Computed values

GW (G0W0@r²SCAN) run on tetragonal Ga2MgTe4 (I-4, tetragonal), start: r²SCAN finished: calculated VBM–CBM gap = 2.6 eV
r²SCAN run on trigonal GaO2Sc (P-3m1, trigonal) finished: calculated VBM–CBM gap = 0.0 eV
PBE0+SOC run on trigonal CsIO6Sn (P312, trigonal) finished: calculated VBM–CBM gap = 5.0 eV
HSE run on Al7Ca3Mg2, slab cut parallel to the (100) plane, about 14 Å thick (on the ordered crystal's own axes), with Ga for the outermost Al finished: calculated VBM–CBM gap = 0.0 eV